First-principles data

- Mg2Cd2Zn2Se5S (space group #5): r²SCAN-L (remark: doubtful: it includes the strain energy of another functional's geometry) excess enthalpy over a mechanical mixture of Imm2 MgCdZnS3 and Imm2 MgCdZnSe3 0.833 meV per atom